Ta₄WIr₅ [No. 123] / DFT (r2SCAN) / density of electronic states at ε_F: 0.67 per eV per atom
La₂FeNi₃As₄ [No. 115] / DFT (r2SCAN) / density of electronic states at ε_F: 0.53 per eV per atom
Y₆Si₂Se₃S [No. 12] / DFT (r2SCAN) / density of electronic states at ε_F: 0.29 per eV per atom
Ti4NiGa3 [Pmm2] / DFT (r2SCAN) / density of electronic states at ε_F: 0.73 per eV per atom
silver monoxide (AgO) [No. 131] / DFT (r2SCAN) / density of electronic states at ε_F: 0.42 per eV per atom
Mn₂Pd₆Pt [No. 12] / DFT (r2SCAN) / density of electronic states at ε_F: 0.84 per eV per atom
Sn₆Sb₂AsTe₃ [No. 12] / r2SCAN+rVV10 / density of electronic states at ε_F: 0.55 per eV per atom
Ni₃Rh₃Ga [No. 148] / DFT (r2SCAN) / density of electronic states at ε_F: 0.96 per eV per atom
Sc₄Rh₂Pd [No. 166] / DFT (r2SCAN) / density of electronic states at ε_F: 0.51 per eV per atom
ZrTi3Au4 [P4mm] / DFT (r2SCAN) / density of electronic states at ε_F: 0.51 per eV per atom
V₈Fe [No. 139] / DFT (r2SCAN) / density of electronic states at ε_F: 1.09 per eV per atom
Zr2IrCu [P21/m] / DFT (r2SCAN) / density of electronic states at ε_F: 0.51 per eV per atom
CaRh₃P₂ [No. 12] / DFT (r2SCAN) / density of electronic states at ε_F: 0.34 per eV per atom
Li₄Pu₃ZrS₈ [No. 166] / DFT (r2SCAN) / density of electronic states at ε_F: 0.48 per eV per atom
ThVB₄ [No. 65] / DFT (r2SCAN) / density of electronic states at ε_F: 0.090 per eV per atom
hcp erbium metal / DFT (r2SCAN) / density of electronic states at ε_F: 0.85 per eV per atom
Cu₃AlSe₄ [No. 121] / DFT (r2SCAN) / density of electronic states at ε_F: 0.76 per eV per atom
ScRu2Si2 [I4/mmm] / DFT (r2SCAN) / density of electronic states at ε_F: 0.48 per eV per atom
LaY₅Cu₄ [No. 123] / DFT (r2SCAN) / density of electronic states at ε_F: 0.74 per eV per atom
KUS₂ [No. 166] / r2SCAN+rVV10 / density of electronic states at ε_F: 0.11 per eV per atom
Zn₂InSn₂ [No. 127] / DFT (r2SCAN) / density of electronic states at ε_F: 0.36 per eV per atom
Ir₂VSi [No. 123] / DFT (r2SCAN) / density of electronic states at ε_F: 0.36 per eV per atom
B2 RhAl [Pm-3m] / DFT (r2SCAN) / density of electronic states at ε_F: 0.22 per eV per atom
Ti₂TaRh [No. 123] / DFT (r2SCAN) / density of electronic states at ε_F: 0.85 per eV per atom
TaRh₂Te₆ [No. 12] / r2SCAN+rVV10 / density of electronic states at ε_F: 0.41 per eV per atom
Cu₆ZnGa₂ [No. 12] / DFT (r2SCAN) / density of electronic states at ε_F: 0.26 per eV per atom
La₂Pd₆SnB [No. 166] / DFT (r2SCAN) / density of electronic states at ε_F: 0.68 per eV per atom
TiW [No. 38] / DFT (r2SCAN) / density of electronic states at ε_F: 0.96 per eV per atom
CaSn₂Se₄ [No. 63] / r2SCAN+rVV10 / density of electronic states at ε_F: 0.25 per eV per atom
C15 HfCo2 [Fd-3m] / DFT (r2SCAN) / density of electronic states at ε_F: 0.43 per eV per atom
Rb₃Ag₂MgBr₉ [No. 164] / r2SCAN+rVV10 / density of electronic states at ε_F: 0.20 per eV per atom
Cu2O2F [C2/c] / DFT (r2SCAN) / density of electronic states at ε_F: 0.14 per eV per atom